First-principles data

Ba1 Rh1 Zn2 in R-3m; r²SCAN; unit cell volume (hexagonal axes, 12 atoms): 281.6 Å³
S3 Se5 Sn4 in Cm; GGA-PBEsol; cell volume V: 604.9 Å³; number of formula units Z: 2